We ran r²SCAN+U on NaTi2Cl6 in C2/m and found that its elastic shear modulus is 13.4 GPa, its elastic modulus (E) is 34.3 GPa, its Poisson's ratio is 0.28, its calculated density is 2.55 g cm⁻³, its inverse volume compressibility is 23.9 GPa and its universal elastic anisotropy index is 0.62.

We ran r²SCAN+rVV10 on LaYAg2Bi4 in P4mm and found that its elastic shear modulus is 27.9 GPa, its elastic modulus (E) is 73.1 GPa, its Poisson's ratio is 0.31, its calculated density is 9.84 g cm⁻³, its inverse volume compressibility is 62.7 GPa and its universal elastic anisotropy index is 0.68.

When AgPd₆Ba₂B in R3̄m, #166 is calculated with r2SCAN, the elastic shear modulus is 29.2 GPa, the elastic modulus (E) is 78.3 GPa, the Poisson's ratio is 0.34, the calculated density is 8.50 g cm⁻³, the inverse volume compressibility is 82.3 GPa and the universal elastic anisotropy index is 0.49.

We ran r2SCAN on PbCdOCl2 in P21/c and found that its elastic shear modulus is 13.4 GPa, its elastic modulus (E) is 35.1 GPa, its Poisson's ratio is 0.31, its calculated density is 5.88 g cm⁻³, its inverse volume compressibility is 29.8 GPa and its universal elastic anisotropy index is 0.55.

We ran r2SCAN on TaVNi in Cmcm and found that its elastic shear modulus is 92 GPa and its elastic modulus (E) is 242 GPa.

When AlZn₂Ti₂ in Cmmm, #65 is calculated with r2SCAN, the elastic shear modulus is 73.3 GPa, the elastic modulus (E) is 182 GPa, the Poisson's ratio is 0.24, the calculated density is 5.46 g cm⁻³, the inverse volume compressibility is 116 GPa and the universal elastic anisotropy index is 0.48.

We ran r2SCAN on Ta₂Mg₃O₈ in Cmce, #64 and found that its elastic shear modulus is 62.1 GPa, its elastic modulus (E) is 157 GPa, its Poisson's ratio is 0.27, its calculated density is 6.00 g cm⁻³, its inverse volume compressibility is 112 GPa and its universal elastic anisotropy index is 0.23.

When Co5InAl4 in P4/mmm is calculated with r2SCAN, the elastic shear modulus is 112 GPa, the elastic modulus (E) is 271 GPa, the Poisson's ratio is 0.22, the calculated density is 7.08 g cm⁻³, the inverse volume compressibility is 159 GPa and the universal elastic anisotropy index is 0.28.

We ran r²SCAN+U on MnSiO₃ in C2/c, #15 and found that its elastic shear modulus is 46.4 GPa, its elastic modulus (E) is 119 GPa, its Poisson's ratio is 0.29, its calculated density is 3.75 g cm⁻³, its inverse volume compressibility is 80.6 GPa and its universal elastic anisotropy index is 1.5. Experiment gives MnSiO3 (C2/c) a bulk modulus of 88 GPa (clinopyroxene HP-C2/c, high-pressure phase). Experiment gives MnSiO3 (rhodonite, P-1) a density of 3.726 g/cm³.

We ran r2SCAN on Cu5Au in P-62m and found that its elastic shear modulus is 43.0 GPa, its elastic modulus (E) is 118 GPa, its Poisson's ratio is 0.38, its calculated density is 11.3 g cm⁻³, its inverse volume compressibility is 159 GPa and its universal elastic anisotropy index is 0.33.

When In₂Zn₂Ba in I4/mmm, #139 is calculated with r2SCAN, the elastic shear modulus is 31.5 GPa, the elastic modulus (E) is 77.4 GPa, the Poisson's ratio is 0.23, the calculated density is 6.56 g cm⁻³, the inverse volume compressibility is 47.3 GPa and the universal elastic anisotropy index is 0.36.

We ran r2SCAN on MgNiAl3 in Pnma and found that its elastic shear modulus is 43.4 GPa, its elastic modulus (E) is 112 GPa, its Poisson's ratio is 0.29, its calculated density is 3.36 g cm⁻³, its inverse volume compressibility is 87.3 GPa and its universal elastic anisotropy index is 0.60.